Calculated properties

CaMgSi2P4 in I-4, No. 82 was studied in r2SCAN, where its electronic dielectric constant equals 8.50, its lattice contribution to the permittivity ε_latt equals 5.70, its refraction index equals 2.92, its double refraction equals 0.082, its reflectivity below the band gap equals 0.239 and its α_el equals 29.0 Å³ per formula unit.
alpha-LiFeO2-type LiInO2 was studied in HSE06, where its electronic dielectric constant equals 3.79, its refraction index equals 1.95, its double refraction equals 0.001, its reflectivity below the band gap equals 0.103 and its α_el equals 5.02 Å³ per formula unit.
Within PBE0, Cs2RbTaO4 in R-3 is found to have an electronic dielectric constant of 2.52, a minimum optical phonon frequency at q = 0 of 22 1/cm and a top of the phonon spectrum at Γ with the LO–TO correction applied of 850 1/cm.
Within r2SCAN, RbPO3 in Pnma, No. 62 (remark: has imaginary modes) is found to have an electronic dielectric constant of 2.22, a refraction index of 1.49, a double refraction of 0.017, a reflectivity below the band gap of 0.039, an α_el of 6.09 Å³ per formula unit and a highest longitudinal-optic (LO) polar mode frequency of 1316 1/cm.
orthorhombic CsClO4 was studied in HSE06, where its electronic dielectric constant equals 2.15, its refraction index equals 1.47, its double refraction equals 0.005, its reflectivity below the band gap equals 0.036 and its α_el equals 7.68 Å³ per formula unit. In the lab, it shows a refractive index of 1.479 (at 589 nm).
Ba2BiAlS5 in Cmc21, No. 36 was studied in HSE06, where its electronic dielectric constant equals 5.65, its refraction index equals 2.38, its double refraction equals 0.219, its reflectivity below the band gap equals 0.166 and its α_el equals 34.6 Å³ per formula unit.
KHS2O7 in P21/c, No. 14 was studied in HSE06, where its electronic dielectric constant equals 2.18, its refraction index equals 1.48, its double refraction equals 0.047, its reflectivity below the band gap equals 0.037 and its α_el equals 10.2 Å³ per formula unit.
CsAuF6 in R-3, No. 148 was studied in r2SCAN, where its electronic dielectric constant equals 2.44, its lattice contribution to the permittivity ε_latt equals 1.98, its refraction index equals 1.56, its double refraction equals 0.015, its reflectivity below the band gap equals 0.048 and its α_el equals 11.0 Å³ per formula unit.